At the r2SCAN meta-GGA level, Sc₅Al₃C₄ (P4/mbm) shows a rigidity modulus of 89.4 GPa, a Young's modulus of elasticity of 217 GPa, a Poisson's ratio of 0.21, a ρ_calc of 3.36 g cm⁻³, a B of 125 GPa and an AU of 0.16. According to r2SCAN+rVV10, Na₂CeSb₂Se₆ (C2/m) has a nearest-neighbour bond length d(Sb–Se) of 2.82 Å, a nearest-neighbour bond length d(Ce–Se) of 2.84 Å and a nearest-neighbour bond length d(Na–Se) of 2.98 Å.